Q: What does DFT (r2SCAN) give for La2ON (No. 164)?
A: The T_vis of a 10 nm film is 67 %, the hyperbolic bandwidth is 0.65 eV and the mean imaginary part of the interband dielectric function from 800 to 2500 nm is 1.1.

Q: What does HSE06 + spin-orbit coupling give for conduction electrons in AlAgP2S6 (No. 5)?
A: The maximum S²σ/τ at 300 K is 8.7 ×10¹⁰ W/(m K² s), the maximum S²σ/τ at 600 K is 17 ×10¹⁰ W/(m K² s) and the maximum S²σ/τ at 900 K is 27 ×10¹⁰ W/(m K² s).